Calculated properties

According to PBEsol, NbMo5 (space group Cmmm, no. 65) has a unit cell volume of 188.0 Å³ and a number of atoms in the cell of 12.
At the r2SCAN+rVV10 level, hafnium dinitrate oxide (HfO(NO3)2) (space group P2_1, no. 4) shows a unit cell volume (Z = 2) of 271.8 Å³.